Calculated properties

[DFT (r2SCAN)] LuPtAs in P63/mmc: incompressibility = 128 GPa
[DFT (r2SCAN)] orthorhombic RuMoP in Pnma, orthorhombic: ε_2^inter(3 eV) = 20, ε_2^inter(5 eV) = 13
[DFT (r2SCAN)] rhombohedral AlNi in R3̄m, rhombohedral: density of electronic states g(E) within roughly 0.2 eV on either side of the Fermi level = 0.382 states/eV per atom, mean Fermi velocity ⟨v_F⟩ = 6.591 10⁵ m/s, total energy with respect to the CsCl structure type = 276.2 meV per atom
[r2SCAN+rVV10] monoclinic Sn₆AsTe₃S₂ in C2/m, monoclinic: real part ε_1 of the complex permittivity for 633 nm light = -6.2, ε_2 at 633 nm = 51
[DFT (r2SCAN)] NaHF2 in R-3m: ⟨V_Bader⟩(Na) = 8.1 Å3, ⟨V_Bader⟩(H) = 0.9 Å3, ⟨V_Bader⟩(F) = 18.4 Å3
[r2SCAN-L] tetragonal CuZnYSi₂ in I4̄m2, tetragonal: density of electronic states g(E) within roughly 0.2 eV on either side of the Fermi level = 0.308 states/eV per atom
[r2SCAN + SOC] Bi2GeS4 in R-3m, holes (remark: The undoped crystal's own electrons and holes change the coefficient by 10 μV/K or more up to 10¹⁸ per cm³ at 600 K and up to 10¹⁹ at 900 K, and the second set's often at heavier doping and lower temperature too. Those values hang on the gap, and on giving electrons and holes the same relaxation time. r2SCAN usually makes a gap too narrow. HSE06 gives these bands a gap of 0.73 eV): maximum S²σ/τ at 300 K = 34 ×10¹⁰ W/(m K² s), maximum S²σ/τ at 600 K = 71 ×10¹⁰ W/(m K² s), maximum S²σ/τ at 900 K = 82 ×10¹⁰ W/(m K² s)
[DFT (r2SCAN)] trigonal Sn₅Li₁₃ in P3̄m1, trigonal, (0001) surface plane, Li-terminated, with Sn, Li and Li beneath: electron work function = 2.6 eV
[DFT (r2SCAN)] orthorhombic CuLaBaS₃ in Pnma, orthorhombic, (100) surface plane, terminated by half a plane of Cu, with S, Ba, S, S, La, La, S, S, Ba, S and 2 Cu beneath: surface energy σ = 0.6 J/m^2
[r2SCAN+rVV10] monoclinic C₁₀H₁₈N₂O₆ in P2₁, monoclinic: energy offset between the first and second valence bands = 0.00 eV
[r2SCAN+rVV10] Cmcm TiSi2(010) on Cmcm SnSe(111) (remark: this method failed a lab check: work of separation): ideal work of separation = 1.59 J/m^2
[PBEsol+DMFT at 600 K] monoclinic Ru₂O₅ in C2/c, monoclinic, double counting: following, bands: pbesol, kelvin: 600: relative DMFT spectral weight of the magnetic ions at the poorer gap edge (taken as 0 for no gap or a gap set by a wide band) = 0.00 %
[the RPA on formation and cohesion (on r2SCAN's orbitals)] CsCl-type CaPd in Pm-3m: energy of formation from the elements within the RPA = -0.634 eV per atom, RPA cohesive energy = 3.20 eV per atom
[r2SCAN+rVV10] film of Nb₂₁S₈(110) on CaI₂(0001) (remark: this method failed a lab check: work of separation): ideal work of separation = 0.258 J/m^2
[DFT (r2SCAN)] LaMgNiSn2 in P4/nmm, 119Sn Mössbauer spectrum: average isomer shift relative to CaSnO₃ or SnO₂ = 1.77 mm/s
[a photodiode's simulation (drift-diffusion from r2SCAN+rVV10 and HSE06, with an input set by hand)] defect chalcopyrite In₂HgTe₄, wavelength: 670, thickness: 2500, diameter: 30, bias: 5, gap: HSE06, bands: semilocal, shift: 0.8 (remark: with an input set by hand): photodiode 3 dB bandwidth = 6.17 GHz, QE at 670 nm = 61 %, η × f_3dB = 3.76 GHz, saturation current density J_sat = 1602.1 A/cm²